Simulation summary

* YFe2Co9 in P4/mbm, tetragonal: DFT (r2SCAN) electronic DOS at the Fermi energy 0.90 per eV per atom